DFT results

Task: estimate the DFT (PBEsol) result for β-HfB2O5.
Answer: C33 444 GPa, C44 151 GPa and C66 132 GPa

Task: estimate the B3LYP result for Mo in Im-3m.
Answer: C33 481 GPa, C44 95.6 GPa and C66 95.6 GPa
Measurements on it find a C44 of 109.2 GPa (bcc, 298 K).

Task: estimate the r²SCAN0 result for Li2B4O7 in I41cd.
Answer: C33 45.0 GPa, C44 60.1 GPa and C66 60.6 GPa
In the lab, it shows a C33 of 53.9 GPa (single crystal), a C44 of 57.3 GPa (tetragonal) and a C66 of 46.4 GPa (tetragonal).

Q: What does r2SCAN meta-GGA give for the Mg-Cd-Y-Zn compound MgCdY6Zn4 in P4/mmm, #123?
A: The C33 is 74.87 GPa, the C44 is 49.82 GPa, the Poisson's ratio (Hill) is 0.266, the isotropic aggregate V_P is 4.375 km s⁻¹, the speed of sound (shear waves, polycrystal) is 2.472 km s⁻¹ and the Θ_D (elastic) is 283.6 K.

Task: estimate the HSE06 hybrid DFT result for the Ba-Rh-Sn compound BaRh3Sn2 in P6/mmm, #191.
Answer: C33 253.0 GPa, C44 72.45 GPa, Poisson's ratio (Hill) 0.266, isotropic aggregate V_P 4.724 km s⁻¹, speed of sound (shear waves, polycrystal) 2.669 km s⁻¹ and Θ_D (elastic) 321.0 K

Q: What does rVV10 give for NbMoSSe3 in P3m1?
A: The C33 is 57.73 GPa, the C44 is 9.40 GPa and the Poisson's ratio (Hill) is 0.281.

Task: estimate the DFT (PBEsol) result for the Ta-W-V compound Ta3W2V in P4/mmm, #123.
Answer: C33 345.0 GPa, C44 56.99 GPa, Drude plasma energy ħω_p averaged over directions 7.197 eV, in-plane Drude plasma frequency 7.545 eV, c-axis Drude plasma frequency 6.445 eV and product of resistivity and electron mean free path, averaged over directions 5.785 10⁻¹⁶ Ω m²

Q: What does BEEF-vdW give for LaPtAs in I41md?
A: The C33 is 176.8 GPa, the C44 is 30.53 GPa, the Poisson's ratio (Hill) is 0.341, the isotropic aggregate V_P is 3.882 km s⁻¹, the speed of sound (shear waves, polycrystal) is 1.906 km s⁻¹ and the Θ_D (elastic) is 223.2 K.

Q: What does vdW-DF3-opt2 give for spinel zinc gallate?
A: The C33 is 245 GPa, the C44 is 109 GPa and the C66 is 109 GPa.

Q: What does DFT (PBEsol) give for potassium niobium vanadium sulfide (K2NbVS4) in P-6m2, #187?
A: The C33 is 171.3 GPa, the C44 is 46.36 GPa, the Poisson's ratio (Hill) is 0.231, the isotropic aggregate V_P is 6.090 km s⁻¹, the speed of sound (shear waves, polycrystal) is 3.601 km s⁻¹ and the Θ_D (elastic) is 446.9 K.

Q: What does DFT (PBEsol) give for SrCu2SiS4 in I-42m, #121?
A: The C33 is 56.02 GPa, the C44 is 25.99 GPa, the Poisson's ratio (Hill) is 0.351, the isotropic aggregate V_P is 4.857 km s⁻¹, the speed of sound (shear waves, polycrystal) is 2.325 km s⁻¹ and the Θ_D (elastic) is 290.9 K.

Task: estimate the DFT (PBEsol) result for Pt4Cu3Al in C2/m (remark: doubtful: it relaxed to a cell whose proportions differ from the given one's by over 8%).
Answer: C33 238.3 GPa, C44 109.5 GPa, Poisson's ratio (Hill) 0.353, isotropic aggregate V_P 4.548 km s⁻¹, speed of sound (shear waves, polycrystal) 2.169 km s⁻¹ and Θ_D (elastic) 305.7 K